compound & space group & system & method & remark & result \\
\hline
TaPt2Pd & Pmmn & (100) surface, 13.6 Å film & r²SCAN+SOC & - & vacuum work function 5.01 eV \\
Br6 Sr1 Ti1 Tl1 & Cc, no. 9 & - & DFT-HSE06 & - & computed direct gap E$_g$^dir 2.58 eV; computed E$_g$^SOC 2.57 eV \\
Ag2 In2 Se3 Te1 & C2, no. 5 & - & HSE06 + spin-orbit coupling & - & intrinsic Seebeck coefficient at 600 K with DOS scattering -715 μV K⁻¹; intrinsic Seebeck coefficient at 900 K with DOS scattering -471 μV K⁻¹ \\
ZrNI on MgAl2Se4 & - & - & r²SCAN+rVV10 with HSE06 band edges & - & conduction-band offset (ZrNI minus MgAl$_2$Se$_4$) -0.923 eV \\
Al1 Pt2 Sc1 & Fm$\bar{3}$m, no. 225 & - & DFT-r2SCAN & - & unscreened free-carrier plasma energy ħω_p 6.45 eV; position of the lowest plasmon resonance 14.71 eV; plasmonic quality factor −ε$_1$/ε$_2$ at 633 nm 2.1; α$_s$ (opaque sample) 31 %; daylight transmission at 10 nm thickness 60 %; absorptive part ε$_2$ of the interband dielectric function averaged from 800 to 2500 nm 36 \\
LiMnF4 & P21/c & - & r²SCAN+U & - & N$_v$ at 300 K 8e+19 per cm³; splitting between the top valence band and the next same-spin band 0.88 eV; separation of the valence-band edges of the two spin channels 2.08 eV \\
paramontroseite VO$_2$ & Pnma, no. 62 & (010) in-plane biaxial strain of -2.4% & DFT-PBEsol & - & lowest Γ-point phonon frequency excluding acoustic modes (imaginary reported as negative) 30.15 cm⁻¹ \\
Cd1 Cl4 Cu2 & P$\bar{4}$2m, no. 111 & - & r²SCAN shifted to the HSE06 gap & - & n(0) 1.88; electronic part of the relative permittivity (ε$_{el}$) 3.54; refractive index n (λ = 589 nm) 1.96; optical birefringence (λ → ∞) 0.013; birefringence at 589 nm 0.010; threshold energy for direct absorption of 1 per micrometer 2.50 eV \\
Cu7 Rh3 & Cm, no. 8 & - & DFT-r2SCAN & - & electronic DOS in a window of about ±0.2 eV centered on the Fermi energy 0.738 states/eV per atom \\
F4 K1 Pu1 & P4/mmm, no. 123 & - & DFT-r2SCAN & - & formation energy relative to the convex hull 10 meV/atom; cohesive energy 5.06 eV/atom; volumetric mass density 6.02 g/cm³; SOC-corrected formation energy -3.758 eV/atom \\
B1 NaH(001) & - & 7.2 Å thin film & DFT-PBEsol & - & surface energy per unit area 0.23 J m-2 \\
Cu1 La2 Pt4 Si3 & P$\bar{4}$m2, no. 115 & - & DFT-r2SCAN & - & ε$_2$ at 0.5 eV excluding the intraband (Drude) term 60; ε$_2$ at 0.75 eV excluding the intraband (Drude) term 43; ε$_2$ at 1 eV excluding the intraband (Drude) term 27; ε$_2$ at 1.25 eV excluding the intraband (Drude) term 21; ε$_2$ at 1.5 eV excluding the intraband (Drude) term 19; ε$_2$ at 2 eV excluding the intraband (Drude) term 14 \\
Mo2SSeTe2 & - & neutral Se vacancy in a sheet, 36-atom cell & DFT-HSE06 & - & z$_{max}$ − z$_{min}$ of the atomic positions 3.881 Å; average outward breathing displacement of the defect's nearest neighbours -0.042 Å; largest displacement magnitude among host-lattice atoms 0.116 Å \\
Cr1 Ni1 Pd1 Pt1 & I$\bar{4}$m2, no. 119 & - & DFT-r2SCAN & - & E$_{form}$ -0.19 eV/atom \\
Ti6Ga2N & P4/mmm & - & DFT-r2SCAN & - & magnetization M 0.00 μB per atom \\
NiTa2O6 & P42/mnm & Zn substituting for Ta, 1 in 8 & B3PW91 & - & computed largest gap near E$_F$ 0.691 eV; computed occupied-unoccupied gap 0.000 eV; total spin moment m$_s$ of the cell 5 Bohr magnetons; largest single-site spin moment (m$_{max}$) 1.443 Bohr magnetons \\
interface between RhBi$_2$ and diamond (100) & - & - & DFT-r2SCAN & - & specific interface energy γ$_i$ 4.65 J m-2 \\
Ta1 Te2 & Pa$\bar{3}$, no. 205 & - & PET-MAD-S 1.6 (machine-learned potential) & doubtful: it includes the strain energy of another functional's geometry & E$_{form}$ -0.02 eV/atom \\
B1 Ba1 F2 Ga1 O3 & P6$_3$/m, no. 176 & at a temperature of 300 K & DFT-r2SCAN & - & frequency below which phonons contribute 50% of κ$_L$ 56 cm⁻¹; frequency below which phonons contribute 90% of κ$_L$ 156 cm⁻¹ \\
Ca4CoNi3Ga8 & Cm & - & SG4 & - & electronic DOS in a window of about ±0.4 eV centered on the Fermi energy 0.529 states/eV per atom \\
perovskite CaPbO$_3$ & - & holes in the valence band & r²SCAN + spin-orbit coupling & The undoped crystal's own electrons and holes change the coefficient by 10 μV/K or more up to 10¹⁸ per cm³ at 900 K, and the second set's often at heavier doping and lower temperature too. Those values hang on the gap, and on giving electrons and holes the same relaxation time. r2SCAN usually makes a gap too narrow. HSE06 gives these bands a gap of 1.70 eV & peak thermoelectric power factor per relaxation time at 300 K 24 ×10¹⁰ W/(m K² s); peak thermoelectric power factor per relaxation time at 600 K 39 ×10¹⁰ W/(m K² s) \\
Fe2 O7 P2(010) & C2/m, no. 12 & 11.9 Å thin film & optPBE-vdW & doubtful: the cells may differ in a second way, such as a distortion that only some of them made, so their differences needn't come from the stated change & surface ionization energy 4.60 eV \\
As1 Bi2 Hf4 Sb1 & P$\bar{3}$m1, no. 164 & - & DFT-r2SCAN & - & hafnium 5d density of states at the Fermi energy per eV per hafnium atom 0.51; bismuth 6s density of states at the Fermi energy per eV per bismuth atom 0.005; bismuth 6p density of states at the Fermi energy per eV per bismuth atom 0.045; antimony 5s density of states at the Fermi energy per eV per antimony atom 0.001; antimony 5p density of states at the Fermi energy per eV per antimony atom 0.030; arsenic 4s density of states at the Fermi energy per eV per arsenic atom 0.002 \\
Co1 Ir5 Rh4 & P4/mmm, no. 123 & - & PBEsol+DMFT & - & largest lasting magnetic moment of any d shell in the paramagnetic regime 0.644 Bohr magnetons; largest unscreened (instantaneous) d-shell local moment 1.617 Bohr magnetons \\